| Crystal | Case | Method | Calculated width of the largest electronic gap close to E_F [eV] | Calculated energy separation between the highest filled and lowest empty states [eV] |
|---|---|---|---|---|
| AuAlClBr3 | atomically thin sheet | HSE06 | 4.464 | 4.464 |